TiAl4C4 (space group P-3m1)
functional: r2SCAN meta-GGA
density: 3.38 g/cm³
energy above competing phases: 64 meV/atom
cohesive energy: 5.83 eV/atom
states at Fermi level: 0.16 per eV per atom

(Ga2O3)0.274(GeO2)0.382(ZnO)0.344 glass
functional: r²SCAN+rVV10
remark: a learned potential made the glass
density: 5.04 g/cm³

(ZrO2)0.701(La2O3)0.299 glass
functional: r²SCAN+rVV10
remark: a learned potential made the glass
density: 5.823 g/cm³
Young's modulus: 100.093 GPa
mean coordination of the cations: 6.548
mean bond length: 2.301 Å
formation energy: -3.722 eV/atom

amorphous Si49Sr42Al9 oxide
functional: a learned potential
density: 3.388 g/cm³
number density: 66.699 atoms/nm³
mean coordination of the cations: 5.217

Cu2PtSc (space group P4/mmm, No. 123)
functional: r2SCAN meta-GGA
density: 10.42 g/cm³
mean distance to the nearest neighbour: 2.711 Å
lattice constant a: 3.834 Å
lattice constant c: 3.982 Å
mean distance from the Cu site to its 12 nearest neighbours: 2.746 Å

Cu5ZrB2 (space group Immm, No. 71)
functional: r2SCAN meta-GGA
density: 7.92 g/cm³
energy above competing phases: 308 meV/atom
cohesive energy: 4.78 eV/atom
states at Fermi level: 0.38 per eV per atom

InZn2AgTe4 (space group I-42m, No. 121)
functional: r²SCAN+rVV10
density: 5.83 g/cm³
energy above competing phases: 10 meV/atom
cohesive energy: 2.80 eV/atom

Zn4Ni5Te3O18 (space group C2/c)
functional: r²SCAN+U
density: 6.20 g/cm³
energy above competing phases: 6 meV/atom

CrGeAsO (space group Pmc21, No. 26)
functional: r2SCAN meta-GGA
density: 5.38 g/cm³

Sn2SiO4 (space group P42/mbc, No. 135)
functional: r²SCAN+rVV10
density: 5.82 g/cm³
energy above competing phases: 145 meV/atom
cohesive energy: 5.31 eV/atom

Sn2Cd2SSe3 (space group R3m)
functional: r2SCAN meta-GGA
density: 6.221 g/cm³
mean distance to the nearest neighbour: 2.871 Å
lattice constant a: 4.107 Å
lattice constant c: 40.08 Å
mean distance from the Cd site to its 6 nearest neighbours: 2.844 Å

Ag2Zn2Se3 (space group I-4m2)
functional: r²SCAN+rVV10
density: 6.31 g/cm³
energy above competing phases: 98 meV/atom
cohesive energy: 2.97 eV/atom